r2SCAN+rVV10 run on C₂₂H₁₂Cl₂N₂O (P-1) finished: hole effective mass mh* at 19° from [010] = 33 m_0, hole eff. mass (21° from a) = 45 m_0
r2SCAN+U run on double perovskite NaLaFeWO₆ finished: mh* (∥ b) = 2.2 m_0